Simulation summary

With PET-OMAD-S (machine-learned potential), we obtain for Pt₂SrBaGe₆ (Amm2) a volume of the conventional unit cell (20 atoms) of 413.6 Å³ and a volume per atom of 20.68 Å³.

With AM05, we obtain for AlGaIn₂Sb₄ (R3m) a volume of the conventional unit cell (hexagonal axes) of 768.2 Å³ and a number of formula units Z of 3.

With r2SCAN, we obtain for PtLaH₆ (R-3m) a volume of the conventional unit cell (hexagonal axes) of 238.6 Å³ and a number of atoms in the cell of 24.

With r2SCAN, we obtain for Ir₃Rh (Cmmm) a volume of the conventional unit cell (8 atoms) of 112.6 Å³.

Calculations on Ba8Ge7O21(SO3) (P1) with HSE06 yield a volume of the conventional unit cell of 690.8 Å³ and a number of atoms in the cell of 40.

Calculations on IrLuSi (Pnma) with PBE yield a volume of the conventional unit cell of 207.2 Å³ and a number of formula units Z of 4.

Calculations on antiperovskite PbLa₃C with SCAN yield a volume of the conventional unit cell of 142.2 Å³, a number of atoms in the cell of 5 and a volume per atom of 28.44 Å³.

Calculations on GaB₄As₄Sb (Imm2) with r2SCAN+SOC yield a volume of the conventional unit cell (Z = 2) of 324.0 Å³ and a volume per atom of 16.20 Å³.

Calculations on Mn₄AsBr₅ (I4₁/a) with r2SCAN+U+rVV10 yield a volume of the conventional unit cell (40 atoms) of 1169 Å³.

Calculations on Cu₂KRb₃P₂ (Pm) with PET-MAD-S 1.6+D3(BJ) (machine-learned potential) yield a volume of the conventional unit cell of 220.4 Å³ and a number of atoms in the cell of 8.

With r2SCAN, we obtain for Be₈RuMo₃ (P3m1) a volume of the conventional unit cell (Z = 1) of 121.0 Å³ and a volume per atom of 10.08 Å³.

With HSE06, we obtain for CrPb₂O₅ (C2/m) a volume of the conventional unit cell of 535.7 Å³ and a number of atoms in the cell of 32.

With PBEsol, we obtain for Cs2RuClBr5 (I4mm) a volume of the conventional unit cell (Z = 2) of 574.6 Å³ and a volume per atom of 31.92 Å³.

Calculations on diamond (C) with RPBE yield a volume of the conventional unit cell (8 atoms) of 46.24 Å³.

Calculations on CoSrSi (P4/nmm) with r2SCAN yield a volume of the conventional unit cell (6 atoms) of 137.5 Å³.

With MACE-MPA-0 (machine-learned potential), we obtain for Ga₄Cu₂AgIr (P3m1) a volume of the conventional unit cell of 126.3 Å³ and a number of formula units Z of 1.